{"compound": "tetragonal PrTeCl", "space_group": "P4/nmm", "method": "r2SCAN+SOC", "remark": "The undoped crystal's own electrons and holes change the coefficient by 10 μV/K or more up to 10¹⁸ per cm³ at 600 K and up to 10¹⁹ at 900 K, and the second set's often at heavier doping and lower temperature too. Those values hang on the gap, and on giving electrons and holes the same relaxation time. r2SCAN usually makes a gap too narrow. In the DFT code and without spin-orbit coupling, HSE06 gives these bands a gap of 1.01 eV", "S (undoped, 300 K) [uV/K]": 28, "S (undoped, 600 K) [uV/K]": -31, "S (undoped, 900 K) [uV/K]": -54}
{"compound": "hexagonal cadmium monosulfide", "space_group": "P63mc", "method": "r2SCAN+SOC", "Seebeck coefficient along a at zero doping and T = 900 K [uV/K]": -659, "intrinsic c-axis thermopower at 900 K [uV/K]": -720}
{"compound": "tetragonal Ba2Ca2P2O", "space_group": "I4/mmm", "method": "r2SCAN+SOC", "remark": "The undoped crystal's own electrons and holes change the coefficient by 10 μV/K or more up to 10¹⁸ per cm³ at 900 K, and the second set's often at heavier doping and lower temperature too. Those values hang on the gap, and on giving electrons and holes the same relaxation time. r2SCAN usually makes a gap too narrow. HSE06 gives these bands a gap of 1.09 eV", "S (undoped, 600 K) [uV/K]": -145, "S (undoped, 900 K) [uV/K]": -143}
{"compound": "monoclinic Sr2SnSbP", "space_group": "P21/m", "method": "r2SCAN+SOC", "remark": "The undoped crystal's own electrons and holes change the coefficient by 10 μV/K or more up to 10¹⁸ per cm³ at 600 K and up to 10¹⁹ at 900 K, and the second set's often at heavier doping and lower temperature too. Those values, of which some even have their sign reversed, hang on the gap, and on giving electrons and holes the same relaxation time. r2SCAN usually makes a gap too narrow. HSE06 gives these bands a gap of 0.83 eV", "intrinsic Seebeck coefficient along the direction of highest electrical conductivity at 600 K [uV/K]": -472, "intrinsic Seebeck coefficient along the direction of highest electrical conductivity at 900 K [uV/K]": -337, "600 K undoped thermopower along the axis of second-highest σ [uV/K]": -378, "900 K undoped thermopower along the axis of second-highest σ [uV/K]": -250, "intrinsic S at T = 600 K along the principal axis with the smallest σ [uV/K]": -221, "intrinsic S at T = 900 K along the principal axis with the smallest σ [uV/K]": -175}
{"compound": "rhombohedral ordered Mg0.5Hg0.5S", "space_group": "R3m", "method": "r2SCAN+SOC", "remark": "The undoped crystal's own electrons and holes change the coefficient by 10 μV/K or more up to 10¹⁸ per cm³ at 900 K, and the second set's often at heavier doping and lower temperature too. Those values hang on the gap, and on giving electrons and holes the same relaxation time. r2SCAN usually makes a gap too narrow. HSE06 gives these bands a gap of 1.68 eV", "Seebeck coefficient along a at zero doping and T = 600 K [uV/K]": -578, "Seebeck coefficient along a at zero doping and T = 900 K [uV/K]": -368, "intrinsic c-axis thermopower at 600 K [uV/K]": -913, "intrinsic c-axis thermopower at 900 K [uV/K]": -624}
{"compound": "tetragonal argentic oxide", "method": "r2SCAN+SOC", "remark": "The undoped crystal's own electrons and holes change the coefficient by 10 μV/K or more up to 10¹⁹ per cm³ at 300 K, up to 10²⁰ at 600 K and up to 10²¹ at 900 K, and the second set's often at heavier doping and lower temperature too. Those values, of which some even have their sign reversed, hang on the gap, and on giving electrons and holes the same relaxation time. r2SCAN usually makes a gap too narrow. HSE06 gives these bands a gap of 0.89 eV", "S (undoped, 300 K) [uV/K]": -134, "S (undoped, 600 K) [uV/K]": -51, "S (undoped, 900 K) [uV/K]": -15}
{"compound": "monoclinic Y2ScIn3Te6", "space_group": "C2/m", "method": "HSE06+SOC", "intrinsic S at T = 300 K along the principal axis with the smallest σ [uV/K]": -23, "intrinsic S at T = 600 K along the principal axis with the smallest σ [uV/K]": -27, "intrinsic S at T = 900 K along the principal axis with the smallest σ [uV/K]": -24}
{"compound": "orthorhombic ThReB4", "space_group": "Cmmm", "method": "HSE06+SOC", "Seebeck coefficient along a at zero doping and T = 300 K [uV/K]": -6, "Seebeck coefficient along a at zero doping and T = 600 K [uV/K]": -11, "Seebeck coefficient along a at zero doping and T = 900 K [uV/K]": -15, "Seebeck coefficient Sb of the undoped material at 300 K [uV/K]": -1, "Seebeck coefficient Sb of the undoped material at 600 K [uV/K]": 0, "Seebeck coefficient Sb of the undoped material at 900 K [uV/K]": 1}